DFT results

[HSE] VF4 (P21/c), (31-1) surface, ending in F (out of V2F2) over 2 F, F, V2F (out of V2F2) and F, from the bulk band edges: surface ionization energy = 10.4 eV
[r2SCAN+rVV10] rhombohedral Bi2SnTe4 (R-3m, no. 166), (10-110) slab, top layer Te, then Bi, from the bulk band edges: surface ionization energy = 4.7 eV
[r2SCAN+rVV10] monoclinic SbAsS3 (P21/c, no. 14), (010) slab: surface ionization energy = 6.0 eV
[HSE] orthorhombic strontium orthoplumbate (Sr2PbO4) (Pbam, no. 55), (111) slab, top layer 2 O, then Sr, from the bulk band edges: surface ionization energy = 5.4 eV
[r²SCAN] Sr2ZnNAs (P21/m), (010) surface, 6.0 Å film: surface ionization energy = 3.6 eV
[HSE] In(SeO3)(OH) (P-1), (011) surface, ending in SeO (out of SeO2) over O, O (out of SeO2) and InO, from the bulk band edges: surface ionization energy = 7.8 eV
[HSE] triclinic sodium disulfate (Na2S2O7) (P-1, no. 2), (010) slab, top layer O, then O and Na, from the bulk band edges: surface ionization energy = 8.9 eV
[HSE] monoclinic BaMoO3(SeO3) (P21/c, no. 14), (010) slab, top layer half a layer of O, then O, Mo, half a layer of O and Se, from the bulk band edges: surface ionization energy = 8.9 eV
[HSE] tetragonal Ba2Sr2Bi2O (I4/mmm, no. 139), (001) slab, top layer Ba, then Bi, from the bulk band edges: surface ionization energy = 3.3 eV
[HSE] cubic Ag4(SO4)Te (P213, no. 198), (100) slab, top layer 2 O, then Ag, from the bulk band edges: surface ionization energy = 6.9 eV
[HSE] LaYBi2 (R-3m), (11-20) surface, 4.5 Å film: surface ionization energy = 4.3 eV
[HSE] trigonal Ca2MnI6 (P-31m, no. 162), ultrathin sheet, 1-layer slab: surface ionization energy = 7.0 eV